Calculated properties

YPd5S (P4/mmm) | BEEF-vdW | cell volume (7 atoms) 121.3 Å³
IrSrO3 (P63mc) | PBEsol | cell volume (10 atoms) 137.4 Å³
vacancy-ordered double perovskite SnCs2I6 | PET-OMat-S (machine-learned potential) | cell volume (Z = 4) 1754 Å³
AuBaP (P63/mmc) | PET-OMAD-S (machine-learned potential) | cell volume (6 atoms) 149.4 Å³
LiCsSO4 (Pnma) | vdW-DF-cx | cell volume 453.9 Å³ | number of formula units Z 4 | volume per atom 16.21 Å³
Al2ZnAs2Te (Cc) | r2SCAN | cell volume 591.6 Å³ | number of atoms in the cell 24 | volume per atom 24.65 Å³
melilite-type CdSr2Ge2OS6 | LDA | cell volume (Z = 2) 544.3 Å³
Ga2IrSr (R-3m) | r2SCAN | cell volume (hexagonal axes, Z = 3) 262.0 Å³
MoSnS3Se (P3m1) | rev-vdW-DF2 | cell volume (6 atoms) 126.8 Å³ | volume per atom 21.14 Å³
SnGeSeTe (R3m) | r²SCAN+SOC | cell volume (hexagonal axes) 336.8 Å³ | number of formula units Z 3
Au5Cu (P4/mmm) | r2SCAN | cell volume 99.21 Å³ | number of formula units Z 1 | volume per atom 16.53 Å³
CaRb2F4 (I4/mmm) | r²SCAN+D3(BJ) | cell volume 270.4 Å³ | number of atoms in the cell 14
YbNaS2 (R-3m) | r2SCAN | cell volume (hexagonal axes, 12 atoms) 263.9 Å³ | volume per atom 21.99 Å³
PtRhW6 (P4/mmm) | MACE-MPA-0 (machine-learned potential) | cell volume 124.8 Å³ | number of atoms in the cell 8 | volume per atom 15.60 Å³
RhCuO2 (P63/mmc) | r2SCAN | cell volume (Z = 2) 93.52 Å³
Zr5TiN6 (P-3m1) | LDA | cell volume 134.9 Å³ | number of atoms in the cell 12 | volume per atom 11.24 Å³
AlYGe (P-6m2) | PBEsol | cell volume (Z = 1) 60.35 Å³
SnGeN2 (Ima2) | PBEsol | cell volume 220.3 Å³ | number of atoms in the cell 16
GaAl4P4Sb (R3m) | GFN1-xTB (tight binding) | cell volume (hexagonal axes, 30 atoms) 667.2 Å³
SnMgRb2Te4 (I-42m) | r²SCAN+rVV10 | cell volume 571.7 Å³ | number of formula units Z 2 | volume per atom 35.73 Å³
Rh3CoLa2As4 (P-4m2) | r2SCAN | cell volume (Z = 1) 184.3 Å³
La5BaTe6 (P4/nmm) | r²SCAN+rVV10 | cell volume (24 atoms) 841.2 Å³ | volume per atom 35.05 Å³
CaSb2O6 (Pbcn) | HSE06 | cell volume 456.8 Å³ | number of formula units Z 4
Co3PtSiGe3 (Pm) | PBE | cell volume (8 atoms) 110.4 Å³
CaCu5-type Ni5La | PET-OMat-S (machine-learned potential) | cell volume 85.21 Å³ | number of formula units Z 1
Li2Ca3Sr (P4mm) | PBEsol | cell volume (6 atoms) 215.5 Å³
Pt3Al (Pm-3m) | PBEsol | cell volume (Z = 1) 58.29 Å³
YCaLiF6 (P3) | PET-MAD-S 1.6 (machine-learned potential) | cell volume 102.3 Å³ | number of atoms in the cell 9 | volume per atom 11.37 Å³
AlGa2Sb3 (I-4m2) | AM05 | cell volume (12 atoms) 352.6 Å³
Li2SiO3 (Cmc21) | PBEsol | cell volume 235.6 Å³ | number of formula units Z 4 | volume per atom 9.816 Å³
K3Tm2BiSe6 (C2/m) | r²SCAN+rVV10 | cell volume 682.1 Å³ | number of formula units Z 2
ReWTe4 (P-6m2) | rev-vdW-DF2 | cell volume (Z = 1) 154.2 Å³ | volume per atom 25.70 Å³